ordered SnSe$_{0.5}$S$_{0.25}$Te$_{0.25}$ [Cmmm] by r2SCAN meta-GGA → lowest optical phonon frequency at Γ (imaginary shown as negative) -60.34 cm-1
ZnAu$_{2}$Al [P4/mmm] by r²SCAN+SOC → E$_{form}$ -0.27 eV/atom